La4Ba3O9 (R3, #146) by DD-r²SCANH with spin-orbit coupling -> lowest direct band-to-band transition energy minus band gap in DD-r2SCANH 0.00 eV
Ag2MgGeO4 (I-4) by DD-r²SCANH with spin-orbit coupling -> lowest direct band-to-band transition energy minus band gap in DD-r2SCANH 0.20 eV
2H-NiBaO3 (P63/mmc, #194) by DD-r²SCANH with spin-orbit coupling -> lowest direct band-to-band transition energy minus band gap in DD-r2SCANH 0.00 eV
Sc2O2S (P63/mmc, #194) by DD-r²SCANH -> lowest direct band-to-band transition energy minus band gap in DD-r2SCANH 0.64 eV
calcite-type GaBO3 (R-3c) by DD-r²SCANH with spin-orbit coupling -> lowest direct band-to-band transition energy minus band gap in DD-r2SCANH 0.00 eV